r2SCAN+rVV10 predicts that SrYZn2Ga2 [P-3m1] has a density of states within about 0.2 eV of the Fermi energy of 0.366 states/eV per atom.

r2SCAN meta-GGA gives InGa2N3 [Cmc2_1] a convex hull distance ΔE_hull of 12 meV atom⁻¹, an energy of cohesion of 4.20 eV/atom and a density ρ of 6.50 g/cm3.

r2SCAN+SOC predicts that Ge3TeSe2 [P2_1/m] (remark: The undoped crystal's own electrons and holes change the coefficient by 10 μV/K or more up to 10¹⁸ per cm³ at 300 K, up to 10¹⁹ at 600 K and up to 10²⁰ at 900 K, and the second set's often at heavier doping and lower temperature too. Those values, of which some even have their sign reversed, hang on the gap, and on giving electrons and holes the same relaxation time. r2SCAN usually makes a gap too narrow. HSE06 gives these bands a gap of 0.42 eV) has a largest principal value of the undoped σ/τ tensor at 300 K of 0.031 ×10¹⁸ per Ω m s, a largest principal value of the undoped σ/τ tensor at 600 K of 0.79 ×10¹⁸ per Ω m s, a largest principal value of the undoped σ/τ tensor at 900 K of 2.7 ×10¹⁸ per Ω m s, a σ/τ (no doping, second principal direction, T = 300 K) of 0.030 ×10¹⁸ per Ω m s, a σ/τ (no doping, second principal direction, T = 600 K) of 0.73 ×10¹⁸ per Ω m s and a σ/τ (no doping, second principal direction, T = 900 K) of 2.6 ×10¹⁸ per Ω m s.

r2SCAN meta-GGA predicts that LaRhCuGaSn [P4/nmm] has an ε_1 at 633 nm of -1.8 and an optical dielectric constant (imaginary part, 633 nm) of 20.